DFT results

HgBeSe2 (I-42d) by r²SCAN => rms displacement of Hg along c at 298 K 0.160 Å, root-mean-square displacement of mercury perpendicular to the c axis at 298 K 0.136 Å, rms displacement of Be along c at 298 K 0.107 Å, root-mean-square displacement of beryllium perpendicular to the c axis at 298 K 0.107 Å, rms displacement of Se along c at 298 K 0.103 Å, root-mean-square displacement of selenium perpendicular to the c axis at 298 K 0.096 Å
ScBr3 (R-3) by r2SCAN+rVV10 => rms displacement of Sc along c at 298 K 0.144 Å, root-mean-square displacement of scandium perpendicular to the c axis at 298 K 0.125 Å, rms displacement of Br along c at 298 K 0.148 Å, root-mean-square displacement of bromine perpendicular to the c axis at 298 K 0.146 Å
monoclinic ZrSrGeO5 (C2/c) by r²SCAN => square root of the a-axis mean-square displacement of Ge at 298 K 0.065 Å, square root of the b-axis mean-square displacement of Ge at 298 K 0.063 Å, rms displacement of Ge along c at 298 K 0.074 Å, square root of the a-axis mean-square displacement of O at 298 K 0.099 Å, square root of the b-axis mean-square displacement of O at 298 K 0.085 Å, rms displacement of O along c at 298 K 0.100 Å
tetragonal VFeSbO6 (P4_2nm) by r2SCAN+U => rms displacement of Fe along c at 298 K 0.058 Å, root-mean-square displacement of iron perpendicular to the c axis at 298 K 0.065 Å, rms displacement of V along c at 298 K 0.053 Å, root-mean-square displacement of vanadium perpendicular to the c axis at 298 K 0.061 Å, rms displacement of Sb along c at 298 K 0.048 Å, root-mean-square displacement of antimony perpendicular to the c axis at 298 K 0.053 Å
rhombohedral MgNiO3 (magnesium nickel oxide) (R-3) by r2SCAN+U => rms displacement of Mg along c at 298 K 0.070 Å, root-mean-square displacement of magnesium perpendicular to the c axis at 298 K 0.067 Å, rms displacement of Ni along c at 298 K 0.052 Å, root-mean-square displacement of nickel perpendicular to the c axis at 298 K 0.049 Å, rms displacement of O along c at 298 K 0.068 Å, root-mean-square displacement of oxygen perpendicular to the c axis at 298 K 0.065 Å
rosiaite-type strontium metaantimonate by r²SCAN => rms displacement of Sr along c at 298 K 0.076 Å, root-mean-square displacement of strontium perpendicular to the c axis at 298 K 0.093 Å, rms displacement of Sb along c at 298 K 0.077 Å, root-mean-square displacement of antimony perpendicular to the c axis at 298 K 0.060 Å, rms displacement of O along c at 298 K 0.091 Å, root-mean-square displacement of oxygen perpendicular to the c axis at 298 K 0.084 Å
tetragonal CrPtSbO6 (P4_2nm) by r2SCAN+U => rms displacement of Pt along c at 298 K 0.041 Å, root-mean-square displacement of platinum perpendicular to the c axis at 298 K 0.045 Å, rms displacement of Cr along c at 298 K 0.048 Å, root-mean-square displacement of chromium perpendicular to the c axis at 298 K 0.054 Å, rms displacement of Sb along c at 298 K 0.044 Å, root-mean-square displacement of antimony perpendicular to the c axis at 298 K 0.050 Å
fergusonite terbium orthoniobate by r²SCAN => square root of the a-axis mean-square displacement of Tb at 298 K 0.066 Å, square root of the b-axis mean-square displacement of Tb at 298 K 0.064 Å, rms displacement of Tb along c at 298 K 0.067 Å, square root of the a-axis mean-square displacement of Nb at 298 K 0.063 Å, square root of the b-axis mean-square displacement of Nb at 298 K 0.069 Å, rms displacement of Nb along c at 298 K 0.059 Å